Formula & Space group & Theory & Result & experiment \\
\hline
CrPd6Bi & P4/mmm & r²SCAN & largest local spin moment inside an integration sphere 3.45 Bohr magnetons & - \\
TlYbSe2 & R-3m & r2SCAN+rVV10 & largest local spin moment inside an integration sphere 0.63 Bohr magnetons & - \\
TiIrO4 & Pc & r²SCAN & largest local spin moment inside an integration sphere 0.42 Bohr magnetons; energy of the lowest competing magnetic order relative to the lowest altermagnetic order -15 meV per magnetic atom & - \\
RbK2CoO4 & I-42m & r2SCAN+U & largest local spin moment inside an integration sphere 2.37 Bohr magnetons & - \\
CaCu7O12 & Im-3 & r²SCAN & largest local spin moment inside an integration sphere 0.56 Bohr magnetons; energy of the lowest competing magnetic order relative to the lowest altermagnetic order -25 meV per magnetic atom & - \\
EuAu2Al2 & P4/nmm & r²SCAN & largest local spin moment inside an integration sphere 6.82 Bohr magnetons & - \\
NiPd4Au2 & Cmmm & r²SCAN & largest local spin moment inside an integration sphere 1.12 Bohr magnetons & - \\
Ba3InPu2O9 & P1 & r2SCAN+U & largest local spin moment inside an integration sphere 3.44 Bohr magnetons & - \\
Nb6FeCo & Pm-3 & r²SCAN & largest local spin moment inside an integration sphere 2.51 Bohr magnetons & - \\
Ca2VWO6 & I4/m & r2SCAN+U & largest local spin moment inside an integration sphere 1.45 Bohr magnetons & - \\
Mn2WSe4 & P1 & r²SCAN & largest local spin moment inside an integration sphere 3.59 Bohr magnetons & - \\
Y4CoInGe4 & C2/m & r²SCAN & largest local spin moment inside an integration sphere 1.10 Bohr magnetons & - \\
U2(C2O4)F6·2H2O & C2/c & r2SCAN+U & largest local spin moment inside an integration sphere 1.70 Bohr magnetons; energy of the lowest competing magnetic order relative to the lowest altermagnetic order -0.6 meV per magnetic atom & - \\
FeIr2 & Cmcm & r²SCAN & largest local spin moment inside an integration sphere 3.12 Bohr magnetons & - \\
Ti4CoC2 & Cmcm & r²SCAN & largest local spin moment inside an integration sphere 0.62 Bohr magnetons & - \\
VFeCo4Ga2 & R-3m & r²SCAN & largest local spin moment inside an integration sphere 3.08 Bohr magnetons & - \\
KNiCl3 & P63/mmc & r2SCAN+U & largest local spin moment inside an integration sphere 1.67 Bohr magnetons; energy of the lowest competing magnetic order relative to the lowest altermagnetic order -1.6 meV per magnetic atom & - \\
La2PdScO6 & C2/m & r²SCAN & largest local spin moment inside an integration sphere 0.53 Bohr magnetons & - \\
CsGdSiS4 & P2_12_12_1 & r2SCAN+rVV10 & largest local spin moment inside an integration sphere 6.98 Bohr magnetons; splitting between spin-up and spin-down bands averaged over the top 1 eV of filled states 0.006 eV; splitting between spin-up and spin-down bands averaged over the bottom 1 eV of empty states 0.003 eV; energy of the lowest competing magnetic order relative to the lowest altermagnetic order 0.0 meV per magnetic atom & - \\
MnRh4Sn2 & R-3m & r²SCAN & largest local spin moment inside an integration sphere 3.93 Bohr magnetons & - \\
Na6IrO6 & R-3 & r²SCAN & largest local spin moment inside an integration sphere 1.22 Bohr magnetons & - \\
BaIrSbO6 & P312 & r²SCAN & largest local spin moment inside an integration sphere 0.85 Bohr magnetons & - \\
Zr2MnZn3 & R-3m & r²SCAN & largest local spin moment inside an integration sphere 3.63 Bohr magnetons & - \\
ScWMoO6 & P-31c & r2SCAN+U & largest local spin moment inside an integration sphere 1.79 Bohr magnetons; splitting between spin-up and spin-down bands averaged over the top 1 eV of filled states 0.022 eV; splitting between spin-up and spin-down bands averaged over the bottom 1 eV of empty states 0.027 eV; energy of the lowest competing magnetic order relative to the lowest altermagnetic order 0.2 meV per magnetic atom & - \\
Ba2CeInS5 & Cmc2_1 & r2SCAN+rVV10 & largest local spin moment inside an integration sphere 0.98 Bohr magnetons; energy of the lowest competing magnetic order relative to the lowest altermagnetic order -1.0 meV per magnetic atom & - \\
Hf2CoPd & C2/m & r²SCAN & largest local spin moment inside an integration sphere 0.76 Bohr magnetons & - \\
perovskite FeTiO3 & - & r2SCAN+U & largest local spin moment inside an integration sphere 3.42 Bohr magnetons; energy of the lowest competing magnetic order relative to the lowest altermagnetic order -5.7 meV per magnetic atom & FeTiO3 (ilmenite, R-3): ordered moment 4 μB (for Fe) \\